Computed values

DFT-r2SCAN gives cubic LiCuBeSi [F-43m] a total magnetic moment per atom of 0.00 Bohr magnetons per atom. DFT-r2SCAN gives tetragonal Tc<sub>3</sub>P [I-42m] a total magnetic moment per atom of 0.00 Bohr magnetons per atom. DFT-PBE predicts that orthorhombic CaZn<sub>2</sub>Se<sub>3</sub> [Cmc2<sub>1</sub>] has a total magnetic moment per atom of 0.00 Bohr magnetons per atom. r²SCAN+rVV10 gives orthorhombic LuGe<sub>2</sub>Si [Cmcm] a total magnetic moment per atom of 0.00 Bohr magnetons per atom. r²SCAN+D4 predicts that As3PO2S4 [P21/m] has a total magnetic moment per atom of 0.00 Bohr magnetons per atom. DFT (LDA) predicts that wurtzite ZnTe has a total magnetic moment per atom of 0.00 Bohr magnetons per atom. r²SCAN+rVV10 predicts that Cs2Si2Te5 [C2/c] has a total magnetic moment per atom of 0.00 Bohr magnetons per atom. DFT-r2SCAN predicts that tetragonal ordered Zr<sub>0.5</sub>Ti<sub>0.5</sub>O<sub>2</sub> [I-4m2] has a total magnetic moment per atom of 0.00 Bohr magnetons per atom.